crystal; space group; system; functional; remark; result; measured
LuSi on Si(110), with segregated Li; -; -; r2SCAN with HSE06 band edges; this method failed its lab check; "electron barrier 0.50 eV; hole barrier 0.62 eV"; -
GaRuCa2N; P4/mmm, #123; -; DFT-r2SCAN; -; resistivity times mean free path along worst axis 21.0 ×10⁻¹⁶ Ω m²; -
CdCu2SiTe2S2; C2, #5; -; DFT-r2SCAN; -; "rms displacement along one axis at 298 K (Cu) 0.132 Å; rms displacement along one axis at 298 K (Cd) 0.128 Å; rms displacement along one axis at 298 K (Si) 0.093 Å; rms displacement along one axis at 298 K (Te) 0.101 Å; rms displacement along one axis at 298 K (S) 0.101 Å"; -
hexagonal Re(0001) deposited on t-HfO2(101); -; -; r2SCAN+rVV10 with HSE06 band edges; this method failed a lab check: a barrier's change between two metals on one substrate; "electron barrier 2.31 eV; hole barrier 3.99 eV"; -
HfGeS4; I41/a; -; DFT-r2SCAN; -; hole mass (harmonic mean over directions) 0.631 m_e; -
ordered Ba0.5Ca0.5SnO3 (0 1 0) surface; Pmn2_1, #31; top layer 2 O, then BaSn2O; DFT-r2SCAN; -; "filled surface states above valence top 0.36 eV; empty surface states below conduction bottom 0.18 eV; tensile surface stress averaged over directions 1.4 N/m"; -
Fd-3m Ge(110) on F-43m CdS(110); -; -; r2SCAN+rVV10 with dielectric-dependent hybrid r2SCAN band edges; this method missed its lab check; conduction offset (film less substrate) 0.08 eV; the interface of Ge with CdS: conduction band offset 0 eV (in size, amorphous Ge on cleaved CdS, photoemission)
P-3m1 Ge2Sb2Te5(0001) on F-43m CdS(111)A; -; -; r2SCAN+rVV10 with HSE06 band edges; -; "valence offset (film less substrate) 0.89 eV; conduction offset (film less substrate) -0.88 eV"; -
YFe0.5Ti0.5O3; Pnma, #62; chemically disordered alloy; r2SCAN+U; -; "mean nearest neighbour distances (Ti–O) 1.98 Å; mean nearest neighbour distances (Fe–O) 2.12 Å"; -
YAuZnAl2; I4mm; on the lattice of YCuZnAl2; DFT-PBEsol; -; phonon-limited resistivity at 300 K 13.4 μΩ cm; -
AuSrGe3; I4mm, #107; -; DFT-HSE06; -; calculated band gap 0.00 eV; -
Al2VTi3N2; P-6m2, #187; -; rSCAN; doubtful: it includes the strain energy of another functional's geometry; formation energy -1.21 eV/atom; -